Simulation summary

Q: What does r²SCAN+rVV10 give for P63/m Si3N4(0001) on Cmcm AgCuS(001)?
A: The work of separation is 2.34 J/m2, the shortest interatomic distance across the interface is 1.93 Å and the interface dipole is 1.22 eV.

Q: What does r²SCAN+U give for CoMnO2(BO3) (P21/c)?
A: The formation energy is -1.82 eV per atom.